Cu₂FeV₃(PO₄)₆ (P1) by DFT-HSE06 → calculated least direct gap 0.28 eV
ordered Sn₀.₈Ge₀.₂Te (I4) by r2SCAN shifted to the HSE06 gap with spin–orbit coupling → refractive index at 589 nm (across c) 2.96, refractive index at 589 nm (along c) 4.92
Y₃Ga₃In₂N₈ (P2/m) by PET-OMAD-S+D3(BJ) (machine-learned potential) → formation energy -0.8 eV/atom
K₅Pb₂S₅ (C2/m) by r2SCAN+rVV10 → permittivity at 633 nm (ε1) 5.8, permittivity at 633 nm (ε2) 1.9